{"formula": "cubic Mg4Al6O12S", "sg": "I-43m, cubic", "xc": "AM05", "unit cell volume (Z = 2) [Å³]": 644.3}